formula, space group, method, result
Ca3Mg6BiSb2As3, P31m, DFT-PBEsol, unit-cell volume 384.1 Å³; number of formula units Z 1
CaZn11, I41/amd, DFT-r2SCAN, unit cell volume 743.5 Å³; number of atoms in the cell 48
Mg4Zn3O7, R3m, CHGNet 0.3.0 (machine-learned potential), "cell volume V (hexagonal axes, 42 atoms) 414.0 Å³"
Ba8Rh3O, R-3m, r2SCAN+rVV10, "volume of the unit cell (hexagonal axes, Z = 3) 1425 Å³; volume per atom 39.59 Å³"
scandium monosilicide, Pnma, r2SCAN-L, unit-cell volume 143.3 Å³; number of atoms in the cell 8
Ti4FeNi3, P4/mmm, DFT-r2SCAN, unit cell volume (8 atoms) 105.6 Å³
HfV5, P2/m, DFT-PBEsol, volume of the unit cell 86.07 Å³; number of formula units Z 1; volume per atom 14.35 Å³
K3NaAu2As2, Pm, DFT-HSE06, conventional cell volume 227.9 Å³; number of atoms in the cell 8; volume per atom 28.49 Å³
TiTaGe2Si2, F222, PET-OMat-S (machine-learned potential), cell volume 369.5 Å³; number of formula units Z 4
V6WMn, P4/mmm, DFT-PBEsol, unit cell volume 102.9 Å³; number of formula units Z 1
Tl2HgS2, C2/m, r2SCAN+rVV10, volume of the conventional unit cell 279.8 Å³; number of atoms in the cell 10
inverse perovskite Ca3SnO, -, MACE-MPA-0 (machine-learned potential), unit cell volume 115.5 Å³; number of atoms in the cell 5
D03 Fe3Ga, Fm-3m, DFT-PBEsol, unit-cell volume (16 atoms) 181.9 Å³
monoclinic double perovskite Sr2InNbO6, -, B3LYP, unit cell volume (20 atoms) 274.2 Å³; volume per atom 13.71 Å³
Nb5Zn, P4/mmm, DFT-r2SCAN, unit cell volume 103.9 Å³; number of formula units Z 1; volume per atom 17.32 Å³
MgZn2S3, I-4m2, DFT-PBEsol, unit cell volume 243.4 Å³; number of formula units Z 2